Ba4Ca2SnGeTe8 [C2/m]
functional: rSCAN
remark: doubtful: it includes the strain energy of another functional's geometry
energy of mixing from Ba2CaSnTe4 and Ba2CaGeTe4 in the P2/m structure: 1.971 meV/atom